Fm-3m KF(100) on Pm-3m K3AuO(110), fit 2
functional: r2SCAN+rVV10
work of separation: 0.228 J/m²
shortest distance across: 2.54 Å
interface dipole: 0.644 eV

cubic CaS(100)/trigonal Pr2O2S(01-11) junction
functional: r2SCAN+rVV10
work of separation: 1.04 J/m²
shortest distance across: 2.31 Å
interface dipole: 0.0259 eV

P63/mmc Ti(0001) on Pm-3m AuZn(111)
functional: r2SCAN+rVV10
work of separation: 3.67 J/m²
shortest distance across: 2.68 Å
contact potential: 0.262 eV

Fm-3m CaF2(110) on F-43m SiGe(110)
functional: r2SCAN+rVV10
work of separation: 0.887 J/m²
shortest distance across: 1.78 Å
interface dipole: -3.21 eV

hexagonal Zr(10-11)/tetragonal KN3(001) junction
functional: r2SCAN+rVV10
remark: this method failed a lab check: work of separation
work of separation: 3.04 J/m²

orthorhombic BaGeO3(001)/cubic CdSe(110) junction
functional: r2SCAN+rVV10
work of separation: 0.440 J/m²
shortest distance across: 2.22 Å
interface dipole: -1.25 eV

P-3m1 TiTe2(0001) on P-3m1 MgAl2C2(0001)
functional: r2SCAN+rVV10
remark: this method failed a lab check: work of separation
work of separation: 0.517 J/m²

W(110) bonded to W-terminated WC(0001)
functional: r2SCAN+rVV10
work of separation: 6.63 J/m²
work of adhesion (at most twice the metal's surface energy): 6.63 J/m²
contact angle: 46 degrees
spacing: 2.34 Å

L21 Co2FeAl(111)/hexagonal MoSe2(0001) junction
functional: r2SCAN+rVV10
remark: this method failed a lab check: work of separation
work of separation: 1.33 J/m²

F-43m BAs(110) on Imma BaPbO3(001)
functional: r2SCAN+rVV10
work of separation: 3.21 J/m²
shortest distance across: 1.34 Å

tetragonal CuAlSe2(110)/cubic CdTe(100) junction, coincidence cell 2
functional: r2SCAN+rVV10
work of separation: 0.312 J/m²
shortest distance across: 2.67 Å
interface dipole: 0.364 eV

trigonal TiS2(0001)/hexagonal Sc2O2S(0001) junction
functional: r2SCAN+rVV10
work of separation: 0.488 J/m²
shortest distance across: 2.99 Å
interface dipole: 0.179 eV

hexagonal CdSe(10-10)/trigonal SrMg2Bi2(0001) junction
functional: r2SCAN+rVV10
work of separation: 0.678 J/m²
shortest distance across: 2.56 Å
interface dipole: 1.32 eV

tetragonal CoPt(001)/hexagonal NiAs(10-11) junction
functional: r2SCAN+rVV10
work of separation: 3.56 J/m²
shortest distance across: 2.29 Å
contact potential: -0.16 eV

perovskite Ti3AlC(100)/bcc W(100) junction
functional: r2SCAN+rVV10
work of separation: 5.02 J/m²
shortest distance across: 2.10 Å
contact potential: -0.0203 eV

cubic HfO2(111)/cubic BP(110) junction
functional: r2SCAN+rVV10
work of separation: 1.96 J/m²
shortest distance across: 1.44 Å
interface dipole: -1.20 eV

cubic Fe(100)/cubic TaIr3(100) junction
functional: r2SCAN+rVV10
work of separation: 6.31 J/m²
shortest distance across: 2.58 Å
contact potential: -1.04 eV

P63/mmc CuScO2(11-22) on I-42d ZnCN2(110)
functional: r2SCAN+rVV10
work of separation: 1.36 J/m²
shortest distance across: 1.89 Å
interface dipole: -0.98 eV

tetragonal Nb3Si2(111)/trigonal Te(10-10) junction
functional: r2SCAN+rVV10
remark: this method failed a lab check: work of separation
work of separation: 2.55 J/m²

cubic SrN2O6(100)/cubic NaCl(100) junction
functional: r2SCAN+rVV10
work of separation: 0.182 J/m²
shortest distance across: 2.45 Å
interface dipole: -0.0733 eV

tetragonal CrO2(100)/cubic ScPt3(100) junction
functional: r2SCAN+rVV10
work of separation: 3.15 J/m²
shortest distance across: 1.97 Å
contact potential: 1.87 eV

Pt(001) bonded to Zr-terminated SrZrO3(010)
functional: r2SCAN+rVV10
remark: this method failed a lab check: a work of adhesion's change between two substrates
work of separation: 1.70 J/m²
work of adhesion (at most twice the metal's surface energy): 1.70 J/m²
contact angle: 109 degrees

fcc Ag(110)/orthorhombic MoO3(100) junction
functional: r2SCAN+rVV10
remark: this method failed a lab check: work of separation
work of separation: 0.800 J/m²

hexagonal MoS2(0001)/orthorhombic PdF4(110) junction, coincidence cell 2
functional: r2SCAN+rVV10
work of separation: 0.472 J/m²
shortest distance across: 2.68 Å
interface dipole: -3.18 eV

tetragonal CuGaSe2(110)/cubic CuCl(110) junction
functional: r2SCAN+rVV10
work of separation: 0.62 J/m²
shortest distance across: 2.28 Å
interface dipole: 0.21 eV

cubic RbCl(110)/tetragonal Ba2PbO4(110) junction, coincidence cell 2
functional: r2SCAN+rVV10
work of separation: 0.441 J/m²
shortest distance across: 2.63 Å
interface dipole: -0.669 eV

wurtz-kesterite Ag2ZnSiS4(010)/tetragonal Sr2TiO4(110) junction
functional: r2SCAN+rVV10
work of separation: 0.75 J/m²
shortest distance across: 1.93 Å
interface dipole: 1.24 eV

orthorhombic Pb2OClF(001)/rhombohedral Al2O3(01-12) junction
functional: r2SCAN+rVV10
work of separation: 1.04 J/m²
shortest distance across: 1.78 Å
interface dipole: -0.493 eV

P-6m2 InSe(0001) on P2/c ZnWO4(010)
functional: r2SCAN+rVV10
work of separation: 0.318 J/m²
shortest distance across: 3.12 Å
interface dipole: -0.0785 eV

tetragonal MnF2(110)/orthorhombic KAs(001) junction
functional: r2SCAN+rVV10
work of separation: 0.666 J/m²
shortest distance across: 2.46 Å
interface dipole: 2.73 eV

double perovskite Ca3WO6(10-1)/cubic antiperovskite Ca3PN(110) junction
functional: r2SCAN+rVV10
work of separation: 1.08 J/m²
shortest distance across: 2.33 Å
interface dipole: 1.28 eV

Li(110) bonded to Al-terminated Ti2AlC(0001)
functional: r2SCAN+rVV10
work of separation: 1.68 J/m²
work of adhesion (at most twice the metal's surface energy): 1.10 J/m²
contact angle: 0 degrees
spacing: 2.15 Å